DFT results

r2SCAN+rVV10 and r2SCAN run on VTl3Se4 [I-43m, No. 217] finished: αe = 2.64, Eb (electron polaron) = 36 meV, polaronic electron mass = 2.4 m_e, mean polar LO phonon energy = 13 meV
r²SCAN run on Ca3SiO4Cl2 [P21/c, No. 14] finished: αe = 3.11, Eb (electron polaron) = 156 meV, polaronic electron mass = 1.2 m_e, mean polar LO phonon energy = 48 meV